First-principles data

Within r2SCAN, Ga3InN4 (Cm, No. 8) (at 600 K) is found to have a cubic forces at classical thermal displacements percent of harmonic of 21, a four phonon percent of heat carrying phonons scattering of 11 and a tunnelling percent of conductivity of 0.00.

Within r2SCAN shifted to the HSE06 gap, Na2MgTeS4 (Imma) is found to have a theoretical onset above band gap of 0.65 eV, an onset of direct absorption at 10 per μm of 2.31 eV, a direct absorption at 589 nm of 5.2 per μm and an efficiency of an ideal solar cell 0.5 μm thick by direct absorption of 15.2 %.